Calculated properties

Task: estimate the r2SCAN+rVV10 result for C20H20N10NiO2S4 [P-1].
Answer: 3d orbital population per Ni atom (occupied states) 8.7, DOS-weighted average of E − E_VBM over occupied Ni 3d states -1.16 eV, 2p orbital population per C atom (occupied states) 2.4, DOS-weighted average of E − E_VBM over occupied C 2p states -5.88 eV, 2p orbital population per O atom (occupied states) 4.6 and DOS-weighted average of E − E_VBM over occupied O 2p states -4.69 eV

Task: estimate the rVV10 result for C6H16O4P2 [P-1].
Answer: calculated band gap 3.43 eV

Q: What does r2SCAN+rVV10 give for glassy Si0.68N0.08O0.1H0.14 (2.371 g/cc) (remark: a learned potential made the glass)?
A: The specific heat capacity in the harmonic approximation at 500 K is 0.938 J g⁻¹ K⁻¹ and the specific heat capacity in the harmonic approximation at 600 K is 0.982 J g⁻¹ K⁻¹.

Task: estimate the r²SCAN result for YOS [Cmce].
Answer: first moment of the normalized yttrium partial phonon density of states 180 cm⁻¹, first moment of the normalized oxygen partial phonon density of states 412 cm⁻¹ and first moment of the normalized sulfur partial phonon density of states 242 cm⁻¹